Simulation summary

Within AMSET (r2SCAN's bands fitted to HSE06's, with spin-orbit coupling), pyrite-type platinum pernitride (temperature: 600, bands: hse06, carriers: electrons, doping: 21) is found to have a ratio of POP to total scattering rate for electrons in the pristine crystal at T = 600 K of 36 %, a polar optical phonon scattering rate of electrons in the pure crystal at 600 K of 13.6 per ps, an AMSET-predicted electronic conductivity at 10²¹ electrons/cm³ and 600 K of 5221 S/cm and a Seebeck coefficient S calculated with AMSET for n-type doping of 10²¹ cm⁻³ at T = 600 K of -225 μV K⁻¹.